{"compound": "MgO", "space_group": "#225", "system": "temperature: 300", "method": "Boltzmann equation in PET-OMat, on a structure that the potential relaxed and DFT didn't", "mean lattice thermal conductivity at 300 K by the Boltzmann equation in a learned potential [W/(m K)]": 44.90, "lattice thermal conductivity in its best direction at 300 K by the Boltzmann equation in a learned potential [W/(m K)]": 44.90, "lattice thermal conductivity in its worst direction at 300 K by the Boltzmann equation in a learned potential [W/(m K)]": 44.90, "ratio of the best direction's lattice thermal conductivity to the worst's at 300 K by the Boltzmann equation in a learned potential": 1.00, "mean lattice thermal conductivity with one isotope of each element at 300 K by the Boltzmann equation in a learned potential [W/(m K)]": 49.66, "mean width of the phonons, as a share of their frequency, at 300 K by the Boltzmann equation in a learned potential [%]": 0.90, "experiment": "thermal conductivity = 36 W/(m K) (filler material)"}
{"compound": "MoSSe/ZrS2 heterobilayer", "method": "r2SCAN+rVV10", "binding energy [meV/Å²]": 15.69, "spacing [Å]": 3.416, "interface dipole [eV]": -0.081}
{"compound": "BaCaSn", "space_group": "#62", "method": "r2SCAN+rVV10", "net moment [μB/atom]": 0.00}
{"compound": "AgScV2O7", "space_group": "#5", "method": "DFT-r2SCAN", "energy above hull [meV/atom]": 0.0, "cohesive energy [eV/atom]": 5.85, "density [g/cm³]": 4.05}
{"compound": "Mg2AsPO7", "space_group": "#8", "system": "p-type conduction", "method": "HSE06+SOC", "Seebeck coefficient at 900 K (doping 1e+18 per cm³) [μV/K]": 805, "Seebeck coefficient at 900 K (doping 1e+19 per cm³) [μV/K]": 606, "Seebeck coefficient at 900 K (doping 1e+20 per cm³) [μV/K]": 408, "Seebeck coefficient at 900 K (doping 1e+21 per cm³) [μV/K]": 214}
{"compound": "Cu6BSn2", "space_group": "#225", "method": "HSE12", "remark": "doubtful", "density of states within about 0.2 eV of the Fermi level [states/eV per atom]": 0.266}
{"compound": "Zr15TcO32", "space_group": "P1", "method": "DFT-r2SCAN", "shear modulus [GPa]": 91, "Young's modulus [GPa]": 239}
{"compound": "RaPuBr6", "space_group": "#148", "method": "r2SCAN+rVV10", "site moments (Pu) [μB]": 4.02, "site moments (Br) [μB]": -0.04}
{"compound": "ScB12H12", "space_group": "#15", "method": "DFT-r2SCAN", "hole density of states mass [m_e]": 11, "effective density of valence states at 300 K [per cm³]": 9e+20}
{"compound": "Pd2Pt", "space_group": "#71", "method": "optB86b-vdW", "energy of formation [eV/atom]": -0.02}
{"compound": "Cs3TaNb2O6F6", "space_group": "#7", "method": "DFT-r2SCAN", "largest longitudinal piezoelectric stress coefficient [C/m²]": 4.94, "largest longitudinal piezoelectric strain coefficient [pC/N]": 178.6, "largest longitudinal piezoelectric voltage coefficient [mV m/N]": 169.2, "largest piezoelectric shear coefficient [pC/N]": 376.2, "hydrostatic piezoelectric coefficient [pC/N]": 27.5, "largest coupling of a longitudinal thickness vibration [%]": 49.5}
{"compound": "Sr2Ni3CuGe2", "space_group": "#156", "method": "DFT-r2SCAN", "states at the Fermi level [per eV per atom]": 0.49}
{"compound": "Ag13Al5", "space_group": "#6", "method": "DFT-r2SCAN", "energy of formation [eV/atom]": -0.05}
{"compound": "monoclinic ZrO2", "system": "nearest-neighbor Al_{Zr}–Mg_{Zr} pair", "method": "DFT-HSE06", "remark": "the host may rearrange around Al_Zr–Mg_Zr(-1)", "binding energy (positive if they attract) (Al_Zr(-1) + Mg_Zr(0) → Al_Zr–Mg_Zr(-1)) [eV]": 1.11}
{"compound": "V2RhPt", "space_group": "P4/mmm", "method": "DFT-r2SCAN", "computed band gap [eV]": 0.00}
{"compound": "WSi2(001) (I4/mmm) contact on CuPN2(101) (I-42d)", "method": "r2SCAN+rVV10 with HSE06 band edges", "remark": "this method failed a lab check: a barrier's change between two metals on one substrate", "electron barrier [eV]": 2.04, "hole barrier [eV]": 1.25}